Computed values

When Cs4CdGe2O7 (P-1, no. 2) is calculated with r²SCAN, the effective mass of electrons at an angle of 15° to [111] is 0.41 m0, the effective mass of electrons at an angle of 12° to [1−11] is 0.49 m0 and the effective mass of electrons at an angle of 13° to [10−1] is 0.56 m0.
When Na3U2VS6 (C2/m) is calculated with r²SCAN, the electron effective mass along the a axis is 11 m0 and the electron m* (∥ b) is 29 m0.
We ran r2SCAN+U+rVV10 on Ni2CoBr6 (C2/m, no. 12) and found that its electron m* (∥ b) is 3.4 m0 and its effective mass of electrons at an angle of 20° to [101] is 37 m0.
We ran r²SCAN on RbK2YF6 (P21/c, no. 14) and found that its effective mass of electrons at an angle of 21° to [101] is 0.57 m0, its effective mass of electrons at an angle of 13° to [10−1] is 0.58 m0 and its electron m* (∥ b) is 0.61 m0.
When BaMn2Si2O7 (C2/c) is calculated with r2SCAN+U, the electron m* (∥ b) is 0.44 m0, the electron effective mass along a direction 21° from [100] is 0.45 m0 and the effective mass of electrons at an angle of 7° to [101] is 0.46 m0.
We ran r²SCAN on Li2GdIO6 (R-3, no. 148) and found that its electron effective mass in the ab plane is 1.2 m0 and its c-axis electron effective mass is 0.66 m0.
When KCO (I4/mmm, no. 139) is calculated with r²SCAN, the electron effective mass in the ab plane is 0.54 m0 and the c-axis electron effective mass is 1.3 m0.
When LaAl2CmO6 (Imm2) is calculated with r²SCAN, the electron m* (∥ b) is 4.9 m0, the electron effective mass along the a axis is 6.0 m0 and the c-axis electron effective mass is 8.5 m0.
When C10H18Cl3N2O5Tb (P-1) is calculated with r2SCAN+rVV10, the electron effective mass m* along a direction tilted 3° from the reciprocal axis b* is 2.2 m0 and the electron effective mass along a direction 3° from [100] is 6.4 m0.
When Ca3Cr2(SeO3)6 (R-3c) is calculated with r2SCAN+U, the electron effective mass in the ab plane is 7.3 m0 and the c-axis electron effective mass is 8.4 m0.
When LiCuO (I4/mmm) is calculated with r²SCAN, the electron effective mass in the ab plane is 0.66 m0 and the c-axis electron effective mass is 0.58 m0.
When NaCoF6 (R-3m, no. 166) is calculated with r2SCAN+U, the electron effective mass in the ab plane is 27 m0 and the c-axis electron effective mass is 20 m0.
We ran r2SCAN+U on K2Na4Co2O5 (P42/mnm, no. 136) and found that its electron effective mass in the ab plane is 0.70 m0 and its c-axis electron effective mass is 0.66 m0.
When CaSn3S4 (Pm, no. 6) is calculated with r2SCAN+rVV10, the electron m* (∥ b) is 0.18 m0, the conduction-band effective mass 2° off the bc-plane normal is 0.22 m0 and the electron effective mass at 2° from the c axis is 0.35 m0.
When Fr2SrNb2O7 (C2/m) is calculated with r²SCAN, the electron effective mass along the a axis is 0.39 m0 and the electron m* (∥ b) is 0.44 m0.
We ran r2SCAN+rVV10 on Hg3SbAsS3 (P21/c, no. 14) and found that its electron effective mass along a direction 16° from [100] is 0.38 m0 and its effective electron mass m*_e (⊥ to that direction) is 0.74 m0.